[r2SCAN] CuMnIn4S8 (R3m), at T = 300 K (remark: metallic, and in good metals electrons carry most of the heat; the lattice part leaves out scattering by electrons, so may be too high): lattice contribution to the thermal conductivity = 3.4 W m-1 K-1, phonon thermal conductivity of the isotopically pure crystal = 3.4 W m-1 K-1, κL at 100 nm grain size = 2.0 W m-1 K-1, thermal diffusivity due to phonons = 1.9 mm²/s, CV = 1.79 MJ/(m³ K), Cv-weighted anharmonic phonon linewidth as % of frequency = 3.0